- tetragonal Cr1 Mn1 Ni2 (I-4m2, no. 119): r²SCAN magnetic moment per atom 0.26 μ_B/atom
- hexagonal Ba3 Fe2 Ir1 O9 (P63mc, no. 186): r2SCAN+U Pugh ratio (K/G) 2.04, speed of sound (longitudinal) 5.45 km/s, transverse sound velocity 2.96 km/s, Debye-averaged speed of sound 3.31 km/s, ΘD 413 K, κph,min 1.1 W m-1 K-1
- ZrMn2 (P63/mmc): r²SCAN density 6.70 g/cm3, formation energy ΔEcp relative to the most competing phases -65 meV per atom, cohesive energy per atom 4.22 eV per atom, density of states at the Fermi energy 0.49 per eV per atom
- ordered Hf0.5Zr0.5O2 (Pc, no. 7), La on the Zr site, alloy in an ordered configuration: PBE0 (remark: the host may rearrange around La_Zr(+1); the host may rearrange around La_Zr(+2)) E(2+/1+) - E_VBM 0.84 eV
- rhombohedral Cr3 Ga1 Hf1 Se8 (R3m, no. 160): r²SCAN density of states effective mass for electrons 0.31 m₀, effective conduction band density of states (300 K) 4.4e+18 cm⁻³, separation between the lowest conduction band and the next one of the same spin 0.67 eV, effective hole mass 2.1 m₀, hole DOS effective mass 3.6 m₀, valence-band effective DOS at 300 K 1.7e+20 cm⁻³
- orthorhombic lithium triniobate (Cmcm, no. 63), missing Li atom, at the allowed chemical potentials that minimize its formation energy: r2SCAN with HSE06 band edges ΔEf(q = +2) with the Fermi energy at the VBM 0.58 eV, ΔEf(q = 0) with the Fermi energy at the VBM 2.72 eV, ΔEf(q = -1) with the Fermi energy at the VBM 3.63 eV
- trigonal As3 Ga2 In4 P3 (P3m1, no. 156): PBEsol (remark: doubtful: differences from other cells or methods may come from unequal k-meshes, smearings or other settings) lowest zone-center optical phonon frequency (negative if imaginary) 30.83 cm⁻¹
- tetragonal Ru1 Ta2 V1 (P4/mmm, no. 123): r²SCAN Drude plasma energy ħΩ_p 5.04 eV, square root of the mean-square Fermi velocity 5.99 ×10⁵ m/s, ρ·λ 12.1 ×10⁻¹⁶ Ω m², minimum plasma frequency 4.32 eV, maximum plasma frequency 5.37 eV, ρ0λ along the best axis 10.6 ×10⁻¹⁶ Ω m²
- monoclinic Na1 O5 P1 Tc1 (C2/c, no. 15): r²SCAN distance to the convex hull 0.0 meV per atom, cohesive energy per atom 5.26 eV per atom, density 4.17 g/cm3
- orthorhombic Cu1 K1 S3 U1(011) (Cmcm, no. 63), Cu termination above 2 S: r²SCAN isotropic part of the surface stress tensor (positive for tension) 0.2 N/m
- triclinic C16H13Cl3N2O3S (P-1, no. 2): r2SCAN+rVV10 mean Bader atomic volume of carbon 8.3 Å^3, mean Bader atomic volume of hydrogen 6.2 Å^3, mean Bader atomic volume of oxygen 17.8 Å^3, mean Bader atomic volume of nitrogen 13.3 Å^3, mean Bader atomic volume of sulfur 26.0 Å^3, mean Bader atomic volume of chlorine 27.8 Å^3
- Sc4PtTe (Pnma): r²SCAN formation energy from the elements -0.98 eV per atom
- MgSiAsP (I212121), at 300 K: r²SCAN median MFP of heat-carrying phonons 200 nm, median vg (heat carriers) 3.3 km/s, median heat-carrier lifetime 52 ps
- tetragonal Mg1 Pd6 W1 (P4/mmm, no. 123): PET-OMAD-S (machine-learned potential) bulk elastic modulus 180 GPa
- Zr2V3W (R-3m): PBEsol atomic volume 16.5 Å3/atom
- tetragonal Ca1 Hf1 Pt1 (P4/nmm, no. 129): r²SCAN N(EF) with SOC 0.77 per eV per atom, SOC-corrected cohesive energy 5.26 eV per atom
- trigonal H12 Mg3 Rh2 (P-3, no. 147): r²SCAN elastic shear modulus 19 GPa, Young's modulus 50 GPa
- trigonal Al2 O6 W1 (P-31m, no. 162), -1.2% equibiaxial strain in (0001): r2SCAN+D3(BJ)-ATM lowest zone-center optical phonon frequency (negative if imaginary) 272.4 cm⁻¹, direction-averaged optical dielectric constant 4.820, long-wavelength index of refraction (isotropic average) 2.195, refractive index difference ne − no 0.176
- triclinic Ge1 Mn1 N5 Si2 (P-1, no. 2): PET-OMat, harmonic, on a structure that the potential relaxed and DFT didn't minimum optical mode frequency at Γ from a machine-learning force field (MLFF, imaginary modes negative) 102 cm⁻¹, ω_max(Γ) (MLIP, no LO-TO splitting) 970 cm⁻¹, minimum phonon frequency over cell-doubling q-points with a machine-learned interatomic potential (negative values denote imaginary frequencies) 58 cm⁻¹, MLIP minimum phonon frequency ω_min (negative if imaginary, otherwise 0) 0 cm⁻¹, maximum phonon frequency (machine-learning potential) 980 cm⁻¹, average phonon frequency from a machine-learning interatomic potential 506 cm⁻¹
- monoclinic Cu1 Sc1 Sr1 Te3 (P21/m, no. 11): r2SCAN+rVV10 elastic shear modulus 23.3 GPa, Young's modulus 59.3 GPa, Poisson ratio (ν) 0.27, density 5.62 g/cm3, bulk modulus (K) 43.2 GPa, universal anisotropy factor AU 1.0
- monoclinic Br6 Cs1 Sc2 (C2/m, no. 12): r2SCAN+rVV10 EFG tensor eigenvalue Vzz for Cs -7.60 ×10²¹ V/m², η of the EFG at Cs 0.18, magnitude of the Cs quadrupole coupling constant 0.631 MHz, frequency of the uppermost Cs NQR line 0.135 MHz, EFG tensor eigenvalue Vzz for Sc 2.14 ×10²¹ V/m², η of the EFG at Sc 0.31
- cubic Ba2 Ce1 Np1 O6 (Fm-3m, no. 225): r2SCAN+U EFG tensor eigenvalue Vzz for Ba 0.00 ×10²¹ V/m², EFG tensor eigenvalue Vzz for Ce 0.00 ×10²¹ V/m², EFG tensor eigenvalue Vzz for Np 0.00 ×10²¹ V/m², EFG tensor eigenvalue Vzz for O -2.07 ×10²¹ V/m², η of the EFG at O 0.00, magnitude of the O quadrupole coupling constant 1.28 MHz
- TiNb3In (C2/m): r²SCAN EFG tensor eigenvalue Vzz for Ti 3.29 ×10²¹ V/m², η of the EFG at Ti 0.62, magnitude of the Ti quadrupole coupling constant 19.6 MHz, frequency of the uppermost Ti NQR line 4.04 MHz
- tetragonal Ag3 Mg5 (I4/mmm, no. 139): r²SCAN formation energy from the elements -0.15 eV per atom